Gd3ScO6 [#36] was studied in r2SCAN, where its main component Vzz of the EFG tensor at Sc equals -6.02 ×10²¹ V/m², its quadrupole asymmetry parameter for scandium equals 0.81, its abs(CQ) for Sc equals 32.0 MHz and its highest Sc NQR frequency equals 6.39 MHz.
Within HSE06+D3, AuFeIBr3 [P1] is found to have a magnetization M of 0.00 μB/atom.